Calculated properties

Compound  Space group  Case  Functional  Result
MgZnSi2P4  I-4  Mg 2p core level, reference: magnesium, in space group 194  r2SCAN meta-GGA  BE relative to the VBM 48.81 eV; core-level ΔEb -0.69 eV; initial-state contribution to the binding energy shift -1.59 eV; core-hole screening contribution to the binding energy shift 0.89 eV
SrAg2V4O12  P4/nbm  O(1s) photoemission peak, reference: IrO2, in space group 136  r2SCAN meta-GGA  BE relative to the VBM 528.96 eV; core-level ΔEb -1.04 eV; initial-state contribution to the binding energy shift -2.10 eV; core-hole screening contribution to the binding energy shift 1.06 eV
Ca3MgO4  Pmmm  Ca(2p) photoemission peak, reference: calcium, in space group 225  r2SCAN meta-GGA  BE relative to the VBM 343.33 eV; core-level ΔEb -2.87 eV; initial-state contribution to the binding energy shift -5.42 eV; core-hole screening contribution to the binding energy shift 2.55 eV
CaNi4O8  R-3m  Ca 2p core level, reference: calcium, in space group 225  r2SCAN meta-GGA  BE relative to the VBM 345.23 eV; core-level ΔEb -0.97 eV; initial-state contribution to the binding energy shift -3.37 eV; core-hole screening contribution to the binding energy shift 2.40 eV
9R-BaRuO3  -  Ru(3d) photoemission peak, reference: ruthenium, in space group 194  r2SCAN meta-GGA  BE relative to the VBM 280.92 eV; core-level ΔEb 0.92 eV; initial-state contribution to the binding energy shift 0.95 eV; core-hole screening contribution to the binding energy shift -0.03 eV
Zn4SeS3  P-43m  Zn 2p core level, reference: zinc, in space group 194  r2SCAN meta-GGA  BE relative to the VBM 1021.03 eV; core-level ΔEb -0.77 eV; initial-state contribution to the binding energy shift -1.97 eV; core-hole screening contribution to the binding energy shift 1.20 eV
ordered W0.75Mo0.25S2  P-6m2  S(2p3/2) photoemission peak  HSE06 hybrid DFT  BE relative to the VBM 161.70 eV
ordered Hf0.5Ti0.5O2  P-1  Hf(4f) photoemission peak, reference: hafnium, in space group 194  r2SCAN meta-GGA  BE relative to the VBM 14.15 eV; core-level ΔEb -0.05 eV; initial-state contribution to the binding energy shift -1.84 eV; core-hole screening contribution to the binding energy shift 1.79 eV